At the crystal optics for second-harmonic generation (r²SCAN's bands, shifted to HSE06's gap) level, orthorhombic Ra5Nb2O10 (#36) (wavelength: 1064) shows a birefringence (λ = 1064 nm) of 0.042 and a min. phase-matched λ_2ω of 540 nm.
At the DFT (r2SCAN) level, tetragonal EuZn11 (#141) (remark: metallic, and in good metals electrons carry most of the heat) shows a bulk modulus divided by modulus of rigidity of 1.43, a longitudinal elastic wave velocity (v_l) of 4.64 km/s, a shear wave velocity of 2.79 km/s, an average sound velocity of 3.09 km/s, a Θ_D of 368 K and a glass limit of κ_lat of 0.91 W m-1 K-1.
At the hybrid DFT (HSE06) level, Be_Al-Y_Al in w-AlN shows a complex binding energy for E_F at midgap (energy cost of separating the pair) of 0.17 eV, a complex binding energy for E_F at the CBM (energy cost of separating the pair) of 0.17 eV and a complex binding energy for neutral defects (energy cost of separating the pair) of 0.28 eV.
At the DFT (r2SCAN) level, tetragonal TiFePt2 (#123) shows a magnetization M of 0.5 Bohr magnetons per atom.
Experiment gives MgFe2O4 (spinel, Fd-3m) an ordered moment of 2.48 μB (for Fe, Fe3+ on octahedral B site, 14 mol% Mg on A sites, neutron diffraction). At the r²SCAN0 level, orthorhombic MgFe2O4 (#74) shows a local spin moment on Fe of 4.07 Bohr magnetons.
At the DFT (r2SCAN) level, cubic ThMgIr4 (#216) shows an ε_2 at 0.5 eV excluding the intraband (Drude) term of 113, an ε_2 at 0.75 eV excluding the intraband (Drude) term of 92, an ε_2 at 1 eV excluding the intraband (Drude) term of 48, an ε_2 at 1.25 eV excluding the intraband (Drude) term of 37, an ε_2 at 1.5 eV excluding the intraband (Drude) term of 35 and an ε_2 at 2 eV excluding the intraband (Drude) term of 33.
At the r²SCAN+rVV10 level, TiC(100) grown on Pt(100) shows a work of separation of 3.79 J/m², a shortest film–substrate distance of 2.07 Å and a contact potential difference Φ(TiC) − Φ(Pt) of -1.18 eV.
According to DFT (r2SCAN), Zr4Os2N (Fd-3m) has a n(Zr 4d) per atom summed over filled states of 2.9, a zirconium 4d band centre (filled states only, Fermi level at zero) of -2.62 eV, a n(Os 5d) per atom summed over filled states of 7.0, an osmium 5d band centre (filled states only, Fermi level at zero) of -2.57 eV, a n(N 2p) per atom summed over filled states of 4.1 and a nitrogen 2p band centre (filled states only, Fermi level at zero) of -4.59 eV.
According to r²SCAN+U+rVV10, rhombohedral NaFe3Cl12 (#161) has a density of electronic states at ε_F of 0.48 per eV per atom.
According to DFT (r2SCAN), CaRhIO6 (P-31c) has an energy separation between the two highest valence bands of 0.00 eV.
At the hybrid DFT (HSE06) level, Si vacancy in BaSrMgSi2O7 (P21) (site 2a at 0.44 0.47 0.6) shows a (2-/-) defect level above the top of the valence band of 3.53 eV, a (2-/-) defect level below the bottom of the conduction band of 2.77 eV, a (4-/2-) defect level above the top of the valence band of 4.63 eV and a (4-/2-) defect level below the bottom of the conduction band of 1.67 eV.
At the DFT (r2SCAN) level, orthorhombic MgAlB4 (#55) shows a reflectance dip wavelength of 410 nm and a minimum reflectance of the dip of 23 %.